Compound, Symmetry, System, Theory, Remark, Result, experiment
CrSnO4, No. 65, -, PBEsol, -, net magnetic moment μ 0.33 μB per atom, -
tetragonal Cu3AsS4(110) surface, -, -, r2SCAN, -, surface energy per unit area 0.38 J m⁻², -
4H-SiC, P63mc, "Cr on C's site, site 2a at 0 0 0.19", DD-RSH-CAM, further charges may be stable, (+1/0) donor level above the valence band 2.60 eV; (+1/0) donor level below the conduction band 0.76 eV, "SiC (4H, P63mc): defect level below the conduction band 0.15 eV (for Cr, donor)"
Pb2MgSnTe4, No. 160, -, PBEsol, -, volume 31.0 A^3/atom, -